{"formula": "ScInAl6N8", "sg": "P3m1", "case": "neutral Al vacancy (site 3 of 6), periodic cell with 48 atoms", "xc": "MGGAC", "net spin moment of the cell [μB]": 2.97, "largest spin moment on one atom [μB]": 0.512}
{"formula": "InAl4P5", "sg": "I-4m2", "case": "neutral In vacancy, periodic cell with 50 atoms", "xc": "PBEsol", "net spin moment of the cell [μB]": 1, "largest spin moment on one atom [μB]": 0.106}
{"formula": "Ca3V2O8", "sg": "C2/m", "case": "Fe substituting for Ca (site 1 of 2), 1 in 12", "xc": "HSE06", "net spin moment of the cell [μB]": 4, "largest spin moment on one atom [μB]": 3.633}
{"formula": "K2WO3S", "sg": "P-1", "case": "Nb dopant on a W site, substituted fraction x = 1/4", "xc": "TASK", "net spin moment of the cell [μB]": 1, "largest spin moment on one atom [μB]": 0.386}
{"formula": "Cd4SSe3", "sg": "P3m1", "case": "Ga substituting for Cd (site 3 of 8), 1 in 24", "xc": "r2SCAN", "remark": "doubtful", "net spin moment of the cell [μB]": 0.334, "largest spin moment on one atom [μB]": 0.074}
{"formula": "CsNa2H2F", "sg": "Immm", "case": "neutral F vacancy, periodic cell with 30 atoms", "xc": "PBEsol", "net spin moment of the cell [μB]": 1, "largest spin moment on one atom [μB]": 0.024}
{"formula": "La3YO6", "sg": "R-3", "case": "Ti dopant on an Y site (site 1 of 2), substituted fraction x = 1/4", "xc": "r2SCAN", "net spin moment of the cell [μB]": 1, "largest spin moment on one atom [μB]": 0.671}
{"formula": "ScGaAl6N8", "sg": "Pm", "case": "neutral N vacancy (site 4 of 8), 32-atom cell", "xc": "PBEsol", "remark": "doubtful", "net spin moment of the cell [μB]": 0.121, "largest spin moment on one atom [μB]": 0.011}
{"formula": "MnHfF6", "sg": "Fm-3m", "case": "Ta dopant on a Hf site, substituted fraction x = 1/4", "xc": "r²SCAN+rVV10", "net spin moment of the cell [μB]": 21, "largest spin moment on one atom [μB]": 4.435}